BiAu (P6_3/mmc, no. 194) by r2SCAN+SOC → unit cell volume 103.0 Å³, number of atoms in the cell 4
CuMgLa (P-62m, no. 189) by DFT (r2SCAN) → unit cell volume 215.0 Å³, number of formula units Z 3
CuAgSc2Cl8 (P-4, no. 81) by SevenNet-l3i5 (machine-learned potential) → unit cell volume 365.9 Å³, number of atoms in the cell 12, volume per atom 30.49 Å³
Cu2WV (Cmmm, no. 65) by SevenNet-0 (machine-learned potential) → unit cell volume (8 atoms) 105.9 Å³
Cd3NbAu4 (P4/mmm) by DFT (PBEsol) → unit cell volume (Z = 1) 142.9 Å³
Cd2AsI (R3m, no. 160) by PBE+D3(BJ) → unit cell volume (hexagonal axes) 395.7 Å³, number of formula units Z 3
AgPdNa2F6 (Fm-3m, no. 225) by PET-MAD-S 1.6 (machine-learned potential) → unit cell volume 613.4 Å³, number of formula units Z 4, volume per atom 15.34 Å³
AlGaInP3 (P3m1, no. 156) by DFT (PBEsol) → unit cell volume 262.4 Å³, number of atoms in the cell 12
SbB3O6 (C2, no. 5) by DFT (PBEsol) → unit cell volume (Z = 2) 222.8 Å³
TiAg4S4 (I-42m, no. 121) by DFT (PBEsol) → unit cell volume (Z = 2) 377.1 Å³
MgFe2O4 (Fd-3m) by DFT (r2SCAN) → unit cell volume (56 atoms) 602.0 Å³, volume per atom 10.75 Å³
β-Sn (I41/amd) by DFT (LDA) → unit cell volume 104.1 Å³, number of atoms in the cell 4, volume per atom 26.04 Å³